First-principles data

[HSE06 hybrid DFT] AuLiCl2 [P6_3/mmc, No. 194]: calculated Eg = 3.92 eV
[r2SCAN+rVV10] lanthanum polonide [Fm-3m, No. 225]: net magnetic moment μ = 0.00 μB/atom
[HSEsol] orthorhombic Zn2BaAs2: calculated direct band gap = 0.68 eV, volumetric mass density = 6.16 g/cm³, E_compound − E_competing phases = -116 meV per atom
[r2SCAN meta-GGA] SnSc2Te [P-6m2, No. 187]: net magnetic moment μ = 0.00 μB/atom
[PET-MAD-S 1.6 (machine-learned potential)] magnesium germanium nitride [R3m, No. 160] (remark: without LO-TO splitting): highest phonon wavenumber at q = 0 (without LO–TO splitting) = 854 cm-1
[DFT (PBEsol)] hcp scandium [P6_3/mmc, No. 194], under uniaxial strain of -1.5% in the [0001] direction: D(E) averaged from about 0.2 eV below to about 0.2 eV above EF = 1.849 states/eV per atom, average band velocity magnitude at EF = 2.552 10⁵ m/s, ħω_p (directional average) = 4.058 eV, intraband plasma frequency ωp (E ∥ ab) = 3.304 eV, bare c-axis plasma frequency ωp,c = 5.249 eV, (ρλ)_avg over directions = 8.567 10⁻¹⁶ Ω m²
[DFT (PBEsol)] spinel zinc thioaluminate: volumetric mass density = 3.312 g/cm³, average nearest-neighbor distance = 2.343 angstrom, lattice parameter a = 9.976 angstrom, ⟨dNN⟩ (S site, 4-fold coordination) = 2.384 angstrom [measured: density 3.29 g/cm³ (spinel, X-ray density), a = 9.988 Å (α, spinel)]
[r2SCAN meta-GGA] GdNaSe2 [R-3m, No. 166]: incompressibility = 41 GPa
[r2SCAN+rVV10] BeRb4P2 [R-3m, No. 166]: volumetric mass density = 2.77 g/cm³, E_compound − E_competing phases = -62 meV per atom, E_coh per atom = 2.53 eV atom⁻¹
[HSE06 hybrid DFT] NaLiCO3 [C2/m]: calculated direct band gap = 6.83 eV
[r2SCAN meta-GGA] Fe4Ti3Sb3 [P3m1, No. 156]: average volume per atom = 16.0 Å³ per atom
[DFT (PBEsol)] Al2AuCo [Fm-3m, No. 225]: incompressibility = 165 GPa
[HSE06 hybrid DFT] Sr2ScTaO6 [C2/m]: calculated direct band gap = 5.09 eV
[r2SCAN meta-GGA] TlLi5S4 [Pmm2, No. 25]: net magnetic moment μ = 0.00 μB/atom
[DFT (PBEsol)] ordered In0.5Al0.5P0.5As0.5 [P3m1, No. 156], (0001) biaxial strain, ε∥ = +1.5%, ε⊥ = 0: average nearest-neighbor distance = 2.455 angstrom, shortest Al nearest-neighbour distance = 2.380 angstrom, maximum distance from Al to its first-shell neighbors = 2.511 angstrom
[r2SCAN meta-GGA] Pr2Co2SiC [Immm]: volumetric mass density = 6.73 g/cm³, E_compound − E_competing phases = -2 meV per atom, Fermi-level density of states = 0.38 per eV per atom